Computed values

Calculations on CuZnRhO4 (Imma, no. 74) (at T = 600 K) with r2SCAN yield an a-axis phonon thermal conductivity κph of 9.3 W/(m·K), a κL along b of 12 W/(m·K) and a κL,c of 9.4 W/(m·K).